Computed values

monoclinic In3RbBr6 (P2_1/c); r2SCAN+rVV10; cell volume V 681.6 Å³; number of formula units Z 2
hexagonal ZrSnS2Te2 (P-6m2); DFT (LDA); unit cell volume (6 atoms) 144.7 Å³; volume per atom 24.12 Å³
hexagonal ZrTlS2 (P6_3/mmc); DFT-r2SCAN; unit cell volume (8 atoms) 193.4 Å³; volume per atom 24.17 Å³
monoclinic GaRh3As2 (P2_1/m); r2SCAN+rVV10; volume of the conventional unit cell (Z = 4) 367.4 Å³
tetragonal HgFeZr2 (P4/mmm); DFT-r2SCAN; volume of the unit cell (Z = 1) 77.08 Å³
cubic SrF2; PET-MAD-S 1.6+D3(BJ) (machine-learned potential); cell volume V (Z = 4) 192.7 Å³
orthorhombic Ag2Sc (Cmcm); DFT-r2SCAN; unit cell volume (12 atoms) 226.0 Å³
wurtzite CdTe (P6_3mc); Stillinger-Weber (force field); unit cell volume (4 atoms) 135.9 Å³